Crystal	Space group	System	Theory	Remark	Dopant solution energy [eV]	Enthalpy of solution of the dopant at saturation [eV]	Impurity relaxation volume Ω_rel [Å³]	Vacancy–solute binding energy E_b [eV]
In23Sc8Sr	P4/mmm, tetragonal	Sr as a dilute alloying solute	r²SCAN	with the Sr on Sc	-1.20	0.63	18.3	-0.07